First-principles data

Ti<sub>2</sub>Fe<sub>2</sub>Ir<sub>2</sub>InGa (P-4m2, #115) by r²SCAN => electronic DOS at the Fermi energy 0.34 per eV per atom
RbMnCl<sub>2</sub>F (P4/mmm, #123) by r²SCAN+U shifted to the HSE06 gap => direct absorption edge (α = 1 μm⁻¹) 5.99 eV, theoretical optical absorption onset relative to E<sub>g</sub> 0.46 eV, direct absorption edge (α = 10 μm⁻¹) 6.26 eV, α at 589 nm (direct transitions only) 0.00 per μm, maximum theoretical PV efficiency for a 0.5-micrometer-thick absorber (direct absorption only) 0.0 %
Os (10-10)/1L-MoSe<sub>2</sub> by r²SCAN+rVV10 with HSE06 band edges (remark: this method failed a lab check: a barrier's change between two contacts, against spectra) => n-type Schottky barrier 0.829 eV, p-type Schottky barrier 0.976 eV
SrMo<sub>6</sub>Se<sub>8</sub> (strontium molybdenum selenide) (R-3, #148) by r²SCAN => ρλ along the worst axis 70.6 ×10⁻¹⁶ Ω m²